Compound & Symmetry & Case & Theory & Remark & Result \\
\hline
CuPt4Nb5 & P4/mmm, tetragonal & - & DFT-r2SCAN & - & mean Bader effective charge Q_B of Nb 1.04 e; mean Bader effective charge Q_B of Pt -1.12 e; mean Bader effective charge Q_B of Cu -0.74 e \\
Zn6Hf2Sc & P6/mmm, hexagonal & - & DFT-r2SCAN & - & V/N 16.6 Å3/atom \\
AACH (NH4Al(CO3)(OH)2) & Pnma, orthorhombic & - & r2SCAN+rVV10 & - & stiffness coefficient c44 8.5 GPa; stiffness coefficient c55 25.8 GPa; stiffness coefficient c66 6.3 GPa \\
C14H14N2NiO5S2 & P-1, triclinic & - & r2SCAN+rVV10 shifted to the HSE06 gap & - & refractive index for 589 nm light polarised at an angle of 59° to the a-axis 1.69; refractive index for 589 nm light polarised at an angle of 35° to the a-axis 1.79; refractive index for 589 nm light polarised at an angle of 27° to the b-axis 1.99 \\
InZnRhLa2 & P2_1/m, monoclinic & - & DFT-r2SCAN & - & real part ε_1 of the complex permittivity for 633 nm light -0.01; ε″(633 nm) 19 \\
ThCu2K2S4 & C2/m, monoclinic & - & BSE on r2SCAN & - & S K-edge XLD 0.20 Mb; BSE core-exciton binding energy of the first S K-edge peak -0.3 eV \\
AlNi14Cr & P4/mmm, tetragonal & - & DFT-r2SCAN & - & ΔE_f -0.09 eV atom⁻¹ \\
Ni2CuSr2 & Immm, orthorhombic & - & DFT (LDA) & - & average DOS within approximately ±0.2 eV of the Fermi level 0.486 states/eV per atom \\
diamond cubic silicon & - & Sb-C pair (Sb_Si–C_Si) & DFT-r2SCAN & - & minimum computed energy of the pair at 3.85 Å relative to the pair at its shortest separation (total charge +1) -0.17 eV; minimum computed energy of the pair at 4.52 Å relative to the pair at its shortest separation (total charge +1) -0.09 eV; minimum computed energy of the pair at 5.45 Å relative to the pair at its shortest separation (total charge +1) -0.12 eV \\
Cu3Sr2O4Cl2 & I4/mmm, tetragonal & - & DFT-r2SCAN & - & stiffness coefficient c11 217 GPa; stiffness coefficient c12 87.9 GPa; stiffness coefficient c13 27.5 GPa; stiffness coefficient c33 45.7 GPa; stiffness coefficient c44 17.2 GPa; stiffness coefficient c66 48.7 GPa \\
InAu2Fe & Pmmm, orthorhombic & uniaxial [100] strain of +3% & DFT-r2SCAN & - & magnetization M 0.00 μB/atom \\
GaNdBaO4 & P2_12_12_1, orthorhombic & O vacancy (V_O), Wyckoff position 4a at (0.24, 0.45, 0.3), chemical potentials most favourable to the defect & r2SCAN with HSE06 band edges & further charges may be stable & formation energy with the Fermi level at midgap 0.30 eV \\
Ir2ScYGe4 & Immm, orthorhombic & - & DFT-r2SCAN & - & stiffness coefficient c11 199 GPa; stiffness coefficient c12 69.2 GPa; stiffness coefficient c13 112 GPa; stiffness coefficient c22 284 GPa; stiffness coefficient c23 99.8 GPa; stiffness coefficient c33 203 GPa \\
copper germanium telluride (Cu2GeTe3) & Imm2, orthorhombic & (010)-plane biaxial strain: -2% & DFT-r2SCAN & - & average DOS within approximately ±0.2 eV of the Fermi level 0.134 states/eV per atom; E_strained − E_unstrained 7.349 meV/atom; average in-plane normal stress (+ tensile, − compressive) -2.245 GPa \\
strontium gallate (SrGa2O4) & P2_1/c, monoclinic & interstitial O (O_i) & DFT-HSE06 & - & trap level E_t − E_v (+2/+1) 0.03 eV; trap depth E_c − E_t (+2/+1) 4.90 eV; trap level E_t − E_v (+1/0) 1.49 eV; trap depth E_c − E_t (+1/0) 3.44 eV; trap level E_t − E_v (0/-2) 3.22 eV; trap depth E_c − E_t (0/-2) 1.71 eV \\
Th4GeAsTe2 & P2/m, monoclinic & - & r2SCAN+rVV10 & - & imaginary dielectric function ε_2 (interband only) at 0.5 eV 50; imaginary dielectric function ε_2 (interband only) at 0.75 eV 24; imaginary dielectric function ε_2 (interband only) at 1 eV 28; imaginary dielectric function ε_2 (interband only) at 1.25 eV 13; imaginary dielectric function ε_2 (interband only) at 1.5 eV 7.1; imaginary dielectric function ε_2 (interband only) at 2 eV 4.1 \\